formula; symmetry; method; result
alpha-RuP₄; #14; DFT (r2SCAN); "optical permittivity ε_opt 15.89; frequency of the lowest-lying optical mode 165 1/cm; highest optical phonon frequency for q → 0 including the nonanalytic term 523 1/cm; largest principal refractive index 4.06; average Born effective charge of Ru -4.91 e"
FrLaO₂; #122; hybrid DFT (HSE06); "optical permittivity ε_opt 3.17; frequency of the lowest-lying optical mode 46 1/cm; highest phonon frequency 616 1/cm"